First-principles data

According to r²SCAN with spin–orbit coupling, tetragonal Mg2SiTe4 (I-42m, No. 121) has a valence-band spin splitting of 49 meV, a linear spin-splitting coefficient for holes of 0.36 eV Å, a conduction-band spin splitting of 0.00 meV and a conduction band spin splitting parameter α_c of 0.07 eV Å. At the r²SCAN with spin–orbit coupling level, orthorhombic NiPd5Au2 (Pbam, No. 55) shows an orbital magnetic moment of nickel with spins along the b axis of 0.070 Bohr magnetons, an orbital magnetic moment of gold with spins along the b axis of 0.011 Bohr magnetons, a m_L(Ni) with spins along the c direction of 0.066 Bohr magnetons and a m_L(Au) with spins along the c direction of 0.013 Bohr magnetons. According to r²SCAN+U+rVV10, monoclinic MnAl2I8 (C2/m, No. 12) has an electron eff. mass (6° off the (100) normal) of 0.59 mₑ, a conduction-band effective mass along b of 0.91 mₑ and a m_e* at 6° from c of 2.0 mₑ. At the r²SCAN+rVV10 level, cubic CoNi3Se4 (P-43m, No. 215) shows a formation energy per atom of -0.28 eV atom⁻¹.